Simulation summary

According to r²SCAN, 10H-silicon carbide (space group P3m1) (+1% uniaxial strain along [0001]) has a mean ε_trans of -0.075 %.